DFT results

| crystal | theory | remark | constant-volume specific heat (harmonic approximation, 100 K) [J/(g K)] | constant-volume specific heat (harmonic approximation, 150 K) [J/(g K)] | constant-volume specific heat (harmonic approximation, 200 K) [J/(g K)] | constant-volume specific heat (harmonic approximation, 250 K) [J/(g K)] | constant-volume specific heat (harmonic approximation, 300 K) [J/(g K)] | constant-volume specific heat (harmonic approximation, 400 K) [J/(g K)] |
|---|---|---|---|---|---|---|---|---|
| amorphous Si69Al16Ti15 oxide | r2SCAN+rVV10 | a learned potential made the glass | 0.262 | 0.411 | 0.537 | 0.641 | 0.728 | 0.858 |
| Al17.2B15.5Mg9.2O58.2 glass | r2SCAN+rVV10 | a learned potential made the glass | 0.274 | 0.453 | 0.608 | 0.737 | 0.843 | 0.998 |